Heusler Cu2HfAl [Fm-3m], (110) surface
functional: r2SCAN
N2 adsorption energy ΔE_ads in the molecular state from r2SCAN: -1.39 eV